DFT results

Crystal & Symmetry & Theory & Remark & Result \\
\hline
HfMoSi$_{4}$ & P4/mmm & PET-MAD-S 1.6 (machine-learned potential) & - & conventional cell volume 87.22 Å³; number of atoms in the cell 6 \\
K$_{4}$PbPu$_{3}$O$_{12}$ & R-3 & r2SCAN+U & - & conventional cell volume (hexagonal axes, 60 atoms) 961.2 Å³; volume per atom 16.02 Å³ \\
Cu$_{3}$AsTe$_{4}$ & P6$_{3}$mc & r2SCAN meta-GGA & - & conventional cell volume (Z = 2) 422.7 Å³; volume per atom 26.42 Å³ \\
MgSb$_{2}$C$_{2}$ & P-3m1 & DFT (PBEsol) & doubtful: it relaxed to a cell whose proportions differ from the given one's by over 8% & conventional cell volume 83.01 Å³; number of formula units Z 1 \\
AuCuSn & I4/mmm & MACE-MPA-0 (machine-learned potential) & - & conventional cell volume 226.5 Å³; number of atoms in the cell 12; volume per atom 18.88 Å³ \\
alpha-Dy & - & DFT-LDA & - & conventional cell volume 56.70 Å³; number of atoms in the cell 2 \\
CoMnP & P-62m & MACE-MPA-0 (machine-learned potential) & - & conventional cell volume (Z = 3) 100.9 Å³ \\
Mn$_{3}$Ni$_{5}$ & Cmmm & DFT (PBEsol) & - & conventional cell volume (Z = 2) 180.7 Å³; volume per atom 11.29 Å³ \\